First-principles data

| Compound | Symmetry | Method | Remark | ΔH_mix relative to ZnTe (F-43m) and BeTe (F-43m) [meV per atom] |
|---|---|---|---|---|
| tetragonal BeZnTe2 | #115 | HSE06 | doubtful: it includes the strain energy of another functional's geometry | 24.27 |